At the dielectric-dependent PBE0 level, Al₀.₇Sr₀.₃O₁.₃₅/4H-SiC (remark: a learned potential made the glass) shows a calculated insulator band gap of 6.607 eV.